trigonal NbHf<sub>5</sub>C<sub>6</sub> (P-3m1) was studied in PBEsol+DMFT, where its electronic specific heat coefficient C<sub>el</sub>/T equals 7.24 mJ/(mol K²). Within PBEsol+DMFT, orthorhombic WRh (Amm2) is found to have an electronic specific heat coefficient C<sub>el</sub>/T of 5.090 mJ/(mol K²). tetragonal YNi<sub>2</sub>Al (P4/mmm) (lattice fixed to that of ScNi<sub>2</sub>Al) was studied in PBEsol+DMFT, where its electronic specific heat coefficient C<sub>el</sub>/T equals 5.744 mJ/(mol K²). CoAuBi3 (P21/m) (-1% biaxial strain in the (001) plane) was studied in PBEsol+DMFT, where its electronic specific heat coefficient C<sub>el</sub>/T equals 6.655 mJ/(mol K²). Within PBEsol+DMFT, tetragonal Fe<sub>5</sub>BPb<sub>2</sub> (I4/mcm) is found to have an electronic specific heat coefficient C<sub>el</sub>/T of 246.80 mJ/(mol K²). Within PBEsol+DMFT, hexagonal MnAl<sub>2</sub>Si (P6<sub>3</sub>/mmc) is found to have an electronic specific heat coefficient C<sub>el</sub>/T of 5.252 mJ/(mol K²). Within PBEsol+DMFT, rhombohedral ScVN<sub>2</sub> (R-3m) (lattice fixed to that of ScTiN<sub>2</sub>) is found to have an electronic specific heat coefficient C<sub>el</sub>/T of 8.828 mJ/(mol K²). CoNi3Cu4 (P-4m2) was studied in PBEsol+DMFT, where its electronic specific heat coefficient C<sub>el</sub>/T equals 77.984 mJ/(mol K²). Within PBEsol+DMFT, PtRhNi (P3m1) is found to have an electronic specific heat coefficient C<sub>el</sub>/T of 30.30 mJ/(mol K²). Within PBEsol+DMFT, tetragonal Zr<sub>4</sub>FePd (P4/mmm) is found to have an electronic specific heat coefficient C<sub>el</sub>/T of 22.638 mJ/(mol K²). Within PBEsol+DMFT, a film, in (001) orientation, of YFe<sub>4</sub>Sn<sub>6</sub> (thickness ≈ 9 Å, indices referred to the ordered cell, Ge substituted for the outermost Sn) is found to have an electronic specific heat coefficient C<sub>el</sub>/T of 153.3 mJ/(mol K²). Within PBEsol+DMFT, cubic HfFeIrGa (F-43m) is found to have an electronic specific heat coefficient C<sub>el</sub>/T of 1.428 mJ/(mol K²). V6N (P-31m) was studied in PBEsol+DMFT, where its electronic specific heat coefficient C<sub>el</sub>/T equals 31.682 mJ/(mol K²). Within PBEsol+DMFT, a film, in (100) orientation, of W<sub>3</sub>Al<sub>8</sub> (film thickness ca. 13 Å, Miller indices {320} in the underlying tetragonal lattice, Co substitution at the outermost Al positions) is found to have an electronic specific heat coefficient C<sub>el</sub>/T of 28.68 mJ/(mol K²). Within PBEsol+DMFT, cubic ZrNi<sub>4</sub>Zn (F-43m) is found to have an electronic specific heat coefficient C<sub>el</sub>/T of 10.668 mJ/(mol K²). Within PBEsol+DMFT, VCoFe (P4/nmm) is found to have an electronic specific heat coefficient C<sub>el</sub>/T of 60.03 mJ/(mol K²).